First-principles data

Q: What does r²SCAN give for dilute O substituting for B (OB) in Co2B (I4/mcm) (remark: with a chemical potential of -0.57 eV for the replaced atom)?
A: The heat of solution from its element is 1.27 eV.

Q: What does r²SCAN give for a dilute Au solute in Mn2Al3 (P4132) (remark: it replaces Al; with a chemical potential of -0.16 eV for the replaced atom)?
A: The heat of solution from its element is -0.51 eV.

Q: What does r²SCAN give for dilute-limit As incorporation in AlHf3N (Cmcm) (remark: it replaces Al; with a chemical potential of -1.05 eV for the replaced atom)?
A: The heat of solution from its element is -2.27 eV.

Task: estimate the r²SCAN result for a dilute Cr solute in Pd2Si (P-62m) (remark: it replaces Pd; with a chemical potential of -1.02 eV for the replaced atom).
Answer: heat of solution from its element -0.14 eV

Q: What does r²SCAN give for dilute-limit Al incorporation in W7Ti (Im-3m) (remark: it replaces W; with a chemical potential of -0.02 eV for the replaced atom)?
A: The heat of solution from its element is 0.27 eV.

Task: estimate the r²SCAN result for a dilute B solute on Si's site in TiSi (Cmcm) (remark: with a chemical potential of -0.54 eV for the replaced atom).
Answer: heat of solution from its element -0.15 eV

Q: What does r²SCAN give for dilute-limit As incorporation in Ru (remark: it replaces Ru)?
A: The heat of solution from its element is 0.76 eV, the heat of solution at saturation is 1.43 eV, the change of volume is 1.3 Å³ per solute atom and the strongest binding with a neighbouring vacancy is 0.63 eV.

Q: What does r²SCAN give for dilute-limit Zn incorporation in MoW7 (Im-3m) (remark: it replaces W; with a chemical potential of 0.0 eV for the replaced atom)?
A: The heat of solution from its element is 0.98 eV.

Q: What does r²SCAN give for dilute-limit Si incorporation in Sc2Te (Pnma) (remark: it replaces Te; with a chemical potential of -2.72 eV for the replaced atom)?
A: The heat of solution from its element is -2.26 eV.

Q: What does r²SCAN give for dilute-limit In incorporation in NiGe2 (Cmce) (remark: it replaces Ge; with a chemical potential of 0.0 eV for the replaced atom)?
A: The heat of solution from its element is -0.16 eV.

Task: estimate the r²SCAN result for a dilute As solute in ZrRhSn (P-62c) (remark: it replaces Sn; with a chemical potential of -0.77 eV for the replaced atom).
Answer: heat of solution from its element -0.97 eV

Q: What does r²SCAN give for a dilute Cu solute in Hf5Te4 (I4/m) (remark: it replaces Hf; with a chemical potential of -0.25 eV for the replaced atom)?
A: The heat of solution from its element is 0.73 eV.

Task: estimate the r²SCAN result for a dilute Se solute in C49 TiSi2 (Cmcm) (remark: it replaces Si; with a chemical potential of -0.05 eV for the replaced atom).
Answer: heat of solution from its element 1.19 eV

Task: estimate the r²SCAN+rVV10 result for dilute-limit Zr incorporation in rhombohedral Sb (remark: it replaces Sb).
Answer: heat of solution from its element 0.30 eV, heat of solution at saturation 2.29 eV and change of volume -9.4 Å³ per solute atom

Task: estimate the r²SCAN result for a dilute Mn solute in Cu3AsSe4 (I-42m) (remark: it replaces As; with a chemical potential of -0.28 eV for the replaced atom).
Answer: heat of solution from its element -1.75 eV

Task: estimate the r²SCAN result for dilute-limit Mn incorporation in delta-TaN (remark: it replaces Ta; with a chemical potential of -0.6 eV for the replaced atom).
Answer: heat of solution from its element -0.77 eV

Q: What does r²SCAN give for dilute O substituting for B (OB) in YB12 (Fm-3m) (remark: with a chemical potential of -0.02 eV for the replaced atom)?
A: The heat of solution from its element is 0.61 eV.

Task: estimate the r²SCAN+rVV10 result for dilute-limit Cu incorporation in 3R graphite (C) (remark: it replaces C).
Answer: heat of solution from its element 7.42 eV, heat of solution at saturation 7.42 eV, change of volume 3.9 Å³ per solute atom, solute moment 0.2 μB and strongest binding with a neighbouring vacancy 8.91 eV

Q: What does r²SCAN give for dilute-limit Bi incorporation in CsCl-type AlRu (remark: it replaces Al; with a chemical potential of -1.42 eV for the replaced atom)?
A: The heat of solution from its element is 1.61 eV.

Q: What does r²SCAN give for dilute-limit Sc incorporation in Sn2Zn3PtNi (P6_3/mmc) (remark: it replaces Sn; with a chemical potential of -0.09 eV for the replaced atom)?
A: The heat of solution from its element is -1.24 eV.

Task: estimate the r²SCAN result for dilute-limit Ni incorporation in Al2Pd5Y (I4/mmm) (remark: it replaces Pd; with a chemical potential of -0.94 eV for the replaced atom).
Answer: heat of solution from its element -0.02 eV

Task: estimate the r²SCAN result for dilute-limit Cu incorporation in SnNiSc (P-62m) (remark: it replaces Ni; with a chemical potential of -0.55 eV for the replaced atom).
Answer: heat of solution from its element -0.18 eV

Task: estimate the r²SCAN result for dilute-limit Cr incorporation in AlV2C MAX phase (remark: it replaces V; with a chemical potential of -0.86 eV for the replaced atom).
Answer: heat of solution from its element 0.13 eV

Task: estimate the r²SCAN result for dilute-limit Al incorporation in GaZrPt2 (Cmcm) (remark: it replaces Ga; with a chemical potential of -0.72 eV for the replaced atom).
Answer: heat of solution from its element -1.18 eV

Q: What does r²SCAN give for dilute-limit Y incorporation in Pt3Ni (P4/mmm) (remark: it replaces Pt; with a chemical potential of -0.03 eV for the replaced atom)?
A: The heat of solution from its element is -2.98 eV.

Q: What does r²SCAN give for dilute-limit Hf incorporation in TaSiAs (P4/nmm) (remark: it replaces Ta; with a chemical potential of -1.39 eV for the replaced atom)?
A: The heat of solution from its element is -2.03 eV.

Task: estimate the r²SCAN result for dilute-limit Mn incorporation in Ta3S2 (Aem2) (remark: it replaces Ta; with a chemical potential of -0.21 eV for the replaced atom).
Answer: heat of solution from its element 1.10 eV

Q: What does r²SCAN+rVV10 give for a dilute Cr solute in Nb2PdS6 (C2/m) (remark: it replaces Pd; with a chemical potential of -0.91 eV for the replaced atom)?
A: The heat of solution from its element is -1.37 eV.